We ran DFT-r2SCAN on Zr4CuC2 [Cmcm] and found that its unit cell volume is 450.5 Å³ and its number of atoms in the cell is 28.
We ran r2SCAN+U on CsSnMoF6 [Imma] and found that its unit cell volume (36 atoms) is 686.2 Å³.